Formula; Symmetry; Theory; Bulk modulus [GPa]
WMoPd4; P4/mmm; r2SCAN; 222